tetragonal Au5 F8 La1 (I4̄m2, No. 119); PET-MAD-S 1.6 (machine-learned potential); unit cell volume (Z = 2) 508.4 Å³; volume per atom 18.16 Å³